Calculated properties

With r2SCAN, we obtain for D0a NbNi₃ a reflectance (450 nm) of 60 %, a reflectance (550 nm) of 60 %, a reflectance (633 nm) of 58 % and a reflectance (650 nm) of 58 %.
With r2SCAN, we obtain for the 119Sn Mössbauer spectrum of ZnSnO2 [C2/m] a mean isomer shift against CaSnO3 or SnO2 of 2.77 mm/s.
With r2SCAN, we obtain for HfSnO4 [Pmmm] a lattice thermal conductivity in its best direction at 300 K by the Boltzmann equation in r2SCAN of 37.20 W/(m K).
Calculations on Ge₂Sb₂Se₅ [P-3m1] with r2SCAN+rVV10 yield a volume of 25.4 Å³/atom.
With r2SCAN, we obtain for antisite nitrogen on the boron sublattice next to antisite nitrogen on the boron sublattice (N_B–N_B) in h-boron nitride (remark: the host may rearrange around N_B–N_B(-1)) a transition level above valence band (0/-1) of 3.95 eV.
Calculations on the (100) Sc₅MgCo₄ surface [P4/mmm] (top layer MgCo₃ (out of MgCo₄), then 5 Sc) with r2SCAN yield a work function of 3.85 eV.
Calculations on half-Heusler TiCoSb [F-43m] (at 600 K) with r2SCAN yield a frequency below which heat is carried (50%) of 86 cm-1 and a frequency below which heat is carried (90%) of 166 cm-1.
Calculations on the (113) SbAsSe₃ surface [P2₁/m] (top layer Se, then SbAsSe, Se and Se) with r2SCAN+rVV10 yield a tensile surface stress averaged over directions of -0.1 N/m.